First-principles data

* AsGaHf₄N₂(112̄0) in P6̄m2, 4.9 Å thin film: r2SCAN surface energy 1.8 J/m2
* Rb2NaZrOF5 in I4mm, (100) surface, 6.1 Å film: SevenNet-l3i5+D3(BJ) (machine-learned potential) surface energy 0.5 J/m2
* Li5In4 in P-3m1, (0001) surface, ending in Li over In: r2SCAN surface energy 0.6 J/m2
* Al₂NiRh(101) in P4/mmm, without spin polarization: r2SCAN surface energy 2.2 J/m2
* KCuHfS3 in Cmcm, (011) surface: r2SCAN surface energy 0.5 J/m2
* O₈S₂ScTl(101̄2) in P3̄m1: r2SCAN+rVV10 surface energy 0.4 J/m2
* Cd₂OSe(101) in I4̄2d: r2SCAN surface energy 0.6 J/m2
* Sc4Sb3Se in Cmmm, (010) surface: r2SCAN surface energy 0.6 J/m2
* Ag₃P₆Si₃Sn₂(211) in I4̄3m: r2SCAN+rVV10 (remark: may be polar) surface energy 1.1 J/m2
* zinc-blende boron nitride(110), top layer half a plane of BN, then BN: r2SCAN surface energy 3.0 J/m2
* GeNbTi(100) in P4/nmm, 10.8 Å thin film: HSE06 (remark: doubtful: it includes the strain energy of another functional's geometry) surface energy 2.3 J/m2
* BiLa₃O₃(102̄) in C2/m, top layer 2 O, then O: r2SCAN surface energy 0.7 J/m2
* Ga₂Ta₃(100) in P4/mbm, top layer half a plane of Ta, then Ga: r2SCAN surface energy 2.6 J/m2
* AlFe₇(110) in C2/m: r2SCAN surface energy 2.5 J/m2
* Nb3VBe4B4 in P-6m2, (10-11) surface: r2SCAN surface energy 3.6 J/m2
* Ge₃Pt₆Si(010) in Amm2, 3.5 Å thin film: PET-OMat-S (machine-learned potential) surface energy 0.7 J/m2
* Nb₂VW(110) in Fm3̄m, 9.0 Å thin film: r2SCAN+SOC surface energy 2.6 J/m2
* MoNTa(110) in P4/nmm, 8.7 Å thin film: SevenNet-l3i5 (machine-learned potential) surface energy 2.3 J/m2
* NNi₃Sn(100) in Pm3̄m, without spin polarization: r2SCAN surface energy 0.8 J/m2
* Be15CdSn16P32 in P-4, (111) surface: r2SCAN surface energy 1.0 J/m2
* BiSb₂Te₄(011̄2) in R3̄m, top layer Te, then Te and Sb: r2SCAN+rVV10 surface energy 0.4 J/m2
* Ti3CN2 in Immm, (010) surface, ending in Ti3CN2 over Ti3CN2: r2SCAN surface energy 1.6 J/m2
* Nb2VSe8S in P21/m, (10-1) surface: r2SCAN+rVV10 surface energy 0.2 J/m2
* BaLa₄O₁₃Si₃(201̄) in P2₁/m: r2SCAN surface energy 1.1 J/m2